Compound  Space group  Case  Theory  QE at 248 nm [%]
Na₂ThBr₆  Pnnm  -  a photodiode's simulation (drift-diffusion, with HSE06's gap and AMSET on r2SCAN's bands)  0.00
B-V₂O₅  C2/c  wavelength: 248, thickness: 2000, diameter: 80, bias: 5, gap: HSE06, bands: semilocal  a photodiode's simulation (drift-diffusion, with HSE06's gap and AMSET on r2SCAN's bands)  100